DFT results

According to r²SCAN, CuLa₂Si₃ (space group Fmmm, no. 69) has a calculated band gap of 0.00 eV.